DFT results

alpha-tungsten hexachloride
functional: r²SCAN
unit cell volume (hexagonal axes): 585.9 Å³
number of atoms in the cell: 21
volume per atom: 27.90 Å³

rhombohedral CeIr₃ (R3̄m)
functional: DFT-LDA
unit-cell volume (hexagonal axes): 622.4 Å³
number of atoms in the cell: 36

tetragonal BaAuZn₂Sn (I4mm)
functional: HISS
unit cell volume (Z = 2): 243.3 Å³

trigonal tin dioxide (P3₁21)
functional: GGA-PBE
cell volume V: 164.9 Å³
number of atoms in the cell: 9

hexagonal Fe₄C₂AsSe (P6̄m2)
functional: MACE-MPA-0 (machine-learned potential)
volume of the unit cell: 89.41 Å³
number of atoms in the cell: 8

orthorhombic Y₃FeO₆ (Cmc2₁)
functional: r2SCAN+U
volume of the conventional unit cell (Z = 4): 533.2 Å³
volume per atom: 13.33 Å³

cubic calcium titanate
functional: SevenNet-l3i5 (machine-learned potential)
volume of the conventional unit cell (Z = 1): 58.78 Å³

monoclinic BAl₄As₃Sb₂ (Cm)
functional: PET-OMAD-S (machine-learned potential)
conventional cell volume (20 atoms): 467.9 Å³

trigonal As₂PTe₃ (P3̄m1)
functional: rev-vdW-DF2
cell volume V: 308.4 Å³
number of formula units Z: 2
volume per atom: 25.70 Å³

orthorhombic RbLuF₄ (Cmcm)
functional: HSE
unit-cell volume (Z = 4): 485.5 Å³

hexagonal CoZn₃ (P6̄m2)
functional: r²SCAN
cell volume V: 52.16 Å³
number of formula units Z: 1

Ni2CuSn (Amm2)
functional: r²SCAN
volume of the unit cell (16 atoms): 207.8 Å³

PbSnSTe (R3m)
functional: GGA-PBE
unit cell volume (hexagonal axes): 358.4 Å³
number of atoms in the cell: 12

Sr4In6O12Te (I-43m)
functional: GGA-PBEsol
cell volume V: 1062 Å³
number of formula units Z: 2
volume per atom: 23.09 Å³

trigonal discandium carbide (P3̄m1)
functional: optB88-vdW
cell volume (Z = 1): 53.41 Å³

orthorhombic Ba₂SrAl₂Sn₂ (Immm)
functional: r²SCAN
cell volume V (14 atoms): 486.4 Å³